Within DFT-r2SCAN, Ga3RhNi4Y2 [P-4m2, tetragonal] is found to have an energy above the hull (EAH) of 87 meV atom⁻¹, a cohesion energy of 4.64 eV per atom, a density of states at the Fermi level of 0.63 per eV per atom, a band value of the electronic specific heat coefficient of 15.0 mJ/(mol K²) and a mass density of 7.65 g cm⁻³.

Ba3Mg2Zn3 [Cmcm] was studied in DFT-r2SCAN, where its energy above the hull (EAH) equals 36 meV atom⁻¹, its cohesion energy equals 1.88 eV per atom, its density of states at the Fermi level equals 0.63 per eV per atom, its band value of the electronic specific heat coefficient equals 11.84 mJ/(mol K²) and its mass density equals 4.14 g cm⁻³.

IrLa3Te2 [Fddd, orthorhombic] was studied in r2SCAN+rVV10, where its energy above the hull (EAH) equals 2 meV atom⁻¹, its cohesion energy equals 5.71 eV per atom, its density of states at the Fermi level equals 0.59 per eV per atom, its band value of the electronic specific heat coefficient equals 8.40 mJ/(mol K²), its mass density equals 7.55 g cm⁻³ and its formation energy with SOC equals -1.486 eV per atom.

Within DFT-r2SCAN, PtIrLaP2 [P4/nmm, tetragonal] is found to have an energy above the hull (EAH) of 60 meV atom⁻¹, a cohesion energy of 5.87 eV per atom, a density of states at the Fermi level of 0.36 per eV per atom, a band value of the electronic specific heat coefficient of 4.30 mJ/(mol K²), a mass density of 11.14 g cm⁻³ and a formation energy with SOC of -1.156 eV per atom.

Within DFT-r2SCAN, La3Ag4Au4 [Immm] is found to have an energy above the hull (EAH) of 36 meV atom⁻¹, a cohesion energy of 3.91 eV per atom, a density of states at the Fermi level of 0.52 per eV per atom, a band value of the electronic specific heat coefficient of 13.5 mJ/(mol K²), a mass density of 10.5 g cm⁻³ and a formation energy with SOC of -0.564 eV per atom.

Bi2LaO4Se [P4/mmm, tetragonal] was studied in DFT-r2SCAN, where its energy above the hull (EAH) equals 80 meV atom⁻¹, its cohesion energy equals 4.64 eV per atom, its density of states at the Fermi level equals 0.18 per eV per atom, its band value of the electronic specific heat coefficient equals 3.36 mJ/(mol K²), its mass density equals 7.90 g cm⁻³ and its formation energy with SOC equals -1.739 eV per atom.

In4AuNi [P4/mmm, tetragonal] was studied in DFT-r2SCAN, where its energy above the hull (EAH) equals 2 meV atom⁻¹, its cohesion energy equals 3.20 eV per atom, its density of states at the Fermi level equals 0.35 per eV per atom, its band value of the electronic specific heat coefficient equals 4.98 mJ/(mol K²), its mass density equals 9.22 g cm⁻³ and its formation energy with SOC equals -0.262 eV per atom.

Within DFT-r2SCAN, Pt3Ni [Imm2, orthorhombic] is found to have an energy above the hull (EAH) of 76 meV atom⁻¹, a cohesion energy of 5.45 eV per atom, a density of states at the Fermi level of 0.95 per eV per atom, a band value of the electronic specific heat coefficient of 8.96 mJ/(mol K²), a mass density of 18.43 g cm⁻³ and a formation energy with SOC of -0.017 eV per atom.

Within DFT-r2SCAN, Zn5Sc [C2/m, monoclinic] is found to have an energy above the hull (EAH) of 39 meV atom⁻¹, a cohesion energy of 2.14 eV per atom, a density of states at the Fermi level of 0.33 per eV per atom, a band value of the electronic specific heat coefficient of 4.68 mJ/(mol K²) and a mass density of 6.55 g cm⁻³.

Within DFT-r2SCAN, Au3PtBa [P63/mmc, hexagonal] is found to have an energy above the hull (EAH) of 60 meV atom⁻¹, a cohesion energy of 4.13 eV per atom, a density of states at the Fermi level of 0.31 per eV per atom, a band value of the electronic specific heat coefficient of 3.65 mJ/(mol K²), a mass density of 13.21 g cm⁻³ and a formation energy with SOC of -0.515 eV per atom.

V4Fe3Ru [P4/mmm] was studied in DFT-r2SCAN, where its energy above the hull (EAH) equals 117 meV atom⁻¹, its cohesion energy equals 4.98 eV per atom, its density of states at the Fermi level equals 0.90 per eV per atom, its band value of the electronic specific heat coefficient equals 16.96 mJ/(mol K²) and its mass density equals 7.75 g cm⁻³.

Within DFT-r2SCAN, Rh5ScCa2Ge2 [P4/mbm, tetragonal] is found to have an energy above the hull (EAH) of 73 meV atom⁻¹, a cohesion energy of 5.04 eV per atom, a density of states at the Fermi level of 0.33 per eV per atom, a band value of the electronic specific heat coefficient of 7.9 mJ/(mol K²) and a mass density of 7.59 g cm⁻³.

Ca2Ni2GaC [Immm] was studied in DFT-r2SCAN, where its energy above the hull (EAH) equals 0.0 meV atom⁻¹, its cohesion energy equals 4.35 eV per atom, its density of states at the Fermi level equals 0.40 per eV per atom, its band value of the electronic specific heat coefficient equals 5.70 mJ/(mol K²) and its mass density equals 4.34 g cm⁻³.

Within DFT-r2SCAN, Zr2ZnAl3 [P63/mmc] is found to have an energy above the hull (EAH) of 16 meV atom⁻¹, a cohesion energy of 4.50 eV per atom, a density of states at the Fermi level of 0.50 per eV per atom, a band value of the electronic specific heat coefficient of 7.08 mJ/(mol K²) and a mass density of 5.26 g cm⁻³.

Within DFT-r2SCAN, Zn2AuNi3 [P4/mmm, tetragonal] is found to have an energy above the hull (EAH) of 49 meV atom⁻¹, a cohesion energy of 3.51 eV per atom, a density of states at the Fermi level of 0.40 per eV per atom, a band value of the electronic specific heat coefficient of 5.64 mJ/(mol K²), a mass density of 11.3 g cm⁻³ and a formation energy with SOC of -0.133 eV per atom.

Within DFT-r2SCAN, Pd2TiHf [P4/mmm, tetragonal] is found to have an energy above the hull (EAH) of 85 meV atom⁻¹, a cohesion energy of 5.38 eV per atom, a density of states at the Fermi level of 0.68 per eV per atom, a band value of the electronic specific heat coefficient of 6.40 mJ/(mol K²), a mass density of 10.93 g cm⁻³ and a formation energy with SOC of -0.570 eV per atom.